r2SCAN meta-GGA gives tetragonal BeInAlS4 [I-4] a unit-cell volume of 293.7 Å³, a number of formula units Z of 2 and a volume per atom of 20.98 Å³. r2SCANh predicts that Rb16Li8InAl7H48 [C2/m] has a unit-cell volume of 2360 Å³ and a number of atoms in the cell of 160.